According to GFN1-xTB (tight binding), Ge1 Si2 Sn1 (space group P3m1) has a volume of the unit cell of 201.1 Å³ and a number of formula units Z of 2. According to GGA-PBEsol, Al4 Ta1 Ti1 (space group Imma) has a volume of the unit cell (Z = 4) of 376.5 Å³ and a volume per atom of 15.69 Å³. According to r²SCAN, Au1 Rh7 (space group Fm3̄m) has a volume of the unit cell (32 atoms) of 453.4 Å³. At the GGA-PBEsol level, Al1 Fe1 La2 O6 (space group P4/mmm) shows a volume of the unit cell of 108.6 Å³ and a number of formula units Z of 1.